First-principles data

crystal  space group  case  functional  result  lab value
tetragonal LaIr3Ga4  P4/mmm  -  r2SCAN  formation energy relative to the convex hull 97 meV/atom; cohesive energy (E_coh) 5.20 eV/atom; N(E_F) 0.59 per eV per atom; bare linear specific-heat coefficient γ_b 11.12 mJ/(mol K²); density 11.26 g cm⁻³; ΔH_f (incl. SOC) -0.606 eV/atom  -
cubic NiPdPtGa  F-43m  -  r2SCAN  formation energy relative to the convex hull 69 meV/atom; cohesive energy (E_coh) 4.73 eV/atom; N(E_F) 0.60 per eV per atom; bare linear specific-heat coefficient γ_b 5.68 mJ/(mol K²); density 13.12 g cm⁻³; ΔH_f (incl. SOC) -0.400 eV/atom  -
orthorhombic Ca3Cu2Sn3  Cmcm  -  r2SCAN  formation energy relative to the convex hull 14 meV/atom; cohesive energy (E_coh) 3.53 eV/atom; N(E_F) 0.35 per eV per atom; bare linear specific-heat coefficient γ_b 6.64 mJ/(mol K²); density 5.20 g cm⁻³; ΔH_f (incl. SOC) -0.551 eV/atom  -
Ti2CdAu  P4mm  1 + 1 superlattice  PBEsol+DMFT  Sommerfeld constant 4.952 mJ/(mol K²)  -
cubic V12GeAs3  Fm-3  -  PBEsol+DMFT  Sommerfeld constant 34.91 mJ/(mol K²)  -
trigonal AgRhNpO6  P-31c  -  r2SCAN  formation energy relative to the convex hull 61 meV/atom; cohesive energy (E_coh) 4.92 eV/atom; N(E_F) 0.39 per eV per atom; bare linear specific-heat coefficient γ_b 8.19 mJ/(mol K²); density 7.92 g cm⁻³; ΔH_f (incl. SOC) -1.654 eV/atom  -
tetragonal Sr2MgPt3Zn4  P-4m2  -  r2SCAN  formation energy relative to the convex hull 49 meV/atom; cohesive energy (E_coh) 3.47 eV/atom; N(E_F) 0.42 per eV per atom; bare linear specific-heat coefficient γ_b 9.8 mJ/(mol K²); density 8.67 g cm⁻³; ΔH_f (incl. SOC) -0.622 eV/atom  -
orthorhombic Sc6TiIn5  Cmmm  -  r2SCAN  formation energy relative to the convex hull 3 meV/atom; cohesive energy (E_coh) 3.89 eV/atom; N(E_F) 0.56 per eV per atom; bare linear specific-heat coefficient γ_b 16.0 mJ/(mol K²); density 5.57 g cm⁻³  -
NiSe2  I41/amd  (001) surface, 9.7 Å film  PBEsol+DMFT  Sommerfeld constant 7.317 mJ/(mol K²)  -
Ba2Pt3ZnSn4  P-4m2  -  r2SCAN  formation energy relative to the convex hull 16 meV/atom; cohesive energy (E_coh) 4.33 eV/atom; N(E_F) 0.45 per eV per atom; bare linear specific-heat coefficient γ_b 10.5 mJ/(mol K²); density 9.52 g cm⁻³; ΔH_f (incl. SOC) -0.749 eV/atom  -
monoclinic Si2TeS3  C2  -  PET-OMAD-S (machine-learned potential)  average linear CTE at 300 K 12.62 ppm/°C; Grüneisen coefficient at a temperature of 300 K 0.580; isobaric heat capacity at 300 K 128.46 J/(mol K); 298.15 K entropy 172.50 J/(mol K)  -
tetragonal Sc5Pd4Ag  P4/mmm  -  r2SCAN  formation energy relative to the convex hull 1 meV/atom; cohesive energy (E_coh) 4.72 eV/atom; N(E_F) 0.67 per eV per atom; bare linear specific-heat coefficient γ_b 15.9 mJ/(mol K²); density 6.90 g cm⁻³  -
triclinic Ca2MnN3  P-1  -  PBEsol+DMFT  Sommerfeld constant 11.322 mJ/(mol K²)  -
Ni3P  Cmcm  -  r2SCAN  vibrational contribution to the entropy at 50 K 5.2 J/(mol K); vibrational contribution to the entropy at 100 K 25.6 J/(mol K); vibrational contribution to the entropy at 200 K 69.2 J/(mol K); vibrational contribution to the entropy at 298 K 102.4 J/(mol K); vibrational contribution to the entropy at 600 K 167.6 J/(mol K); vibrational contribution to the entropy at 1000 K 217.6 J/(mol K)  Ni3P (I-4): standard entropy 106.3 J/(mol K) (298 K)
tetragonal PtCrSnO6  P42nm  -  r2SCAN  vibrational contribution to the entropy at 50 K 6.3 J/(mol K); vibrational contribution to the entropy at 100 K 28.8 J/(mol K); vibrational contribution to the entropy at 200 K 89.1 J/(mol K); vibrational contribution to the entropy at 298 K 146.7 J/(mol K); vibrational contribution to the entropy at 600 K 276.3 J/(mol K); vibrational contribution to the entropy at 1000 K 385.2 J/(mol K)  -
rhombohedral Na3U3SnS8  R-3m  -  r2SCAN  formation energy relative to the convex hull 51 meV/atom; cohesive energy (E_coh) 4.66 eV/atom; N(E_F) 0.26 per eV per atom; bare linear specific-heat coefficient γ_b 9.2 mJ/(mol K²); density 5.13 g cm⁻³; ΔH_f (incl. SOC) -1.552 eV/atom  -
SrMg5N2Sb2  I4/mmm  -  PET-OMAD-S (machine-learned potential)  average linear CTE at 300 K 16.10 ppm/°C; Grüneisen coefficient at a temperature of 300 K 1.748; isobaric heat capacity at 300 K 227.5 J/(mol K); 298.15 K entropy 281.8 J/(mol K)  -
orthorhombic Mg6Pt2Au  Immm  -  r2SCAN  formation energy relative to the convex hull 75 meV/atom; cohesive energy (E_coh) 3.37 eV/atom; N(E_F) 0.30 per eV per atom; bare linear specific-heat coefficient γ_b 6.30 mJ/(mol K²); density 6.53 g cm⁻³; ΔH_f (incl. SOC) -0.574 eV/atom  -
orthorhombic SrSnNbN3  Pbcn  -  PET-MAD, harmonic, at constant volume, on a structure that the potential relaxed and DFT didn't  lattice specific heat C_v at 298 K (harmonic phonons, ML potential) 120.6 J/(mol K)  -
orthorhombic LaInO3  -  element: O  r²SCAN, harmonic, at constant volume  C_v (r2SCAN, harmonic, T = 298 K) 104.0 J/(mol K)  -
trigonal V6O  P-31m  -  PBEsol+DMFT  Sommerfeld constant 35.077 mJ/(mol K²)  -
monoclinic Hf4MoS  C2/m  -  r2SCAN  formation energy relative to the convex hull 59 meV/atom; cohesive energy (E_coh) 6.24 eV/atom; N(E_F) 0.52 per eV per atom; bare linear specific-heat coefficient γ_b 7.38 mJ/(mol K²); density 11.66 g cm⁻³; ΔH_f (incl. SOC) -0.567 eV/atom  -
rhombohedral Ba2Ag2Zn15  R-3m  -  r2SCAN  formation energy relative to the convex hull 72 meV/atom; cohesive energy (E_coh) 1.83 eV/atom; N(E_F) 0.39 per eV per atom; bare linear specific-heat coefficient γ_b 17.5 mJ/(mol K²); density 7.23 g cm⁻³  -
orthorhombic Sc2TiCu3  Cmmm  constrained to the Sc2TiPd3 lattice  PBEsol+DMFT  Sommerfeld constant 25.128 mJ/(mol K²)  -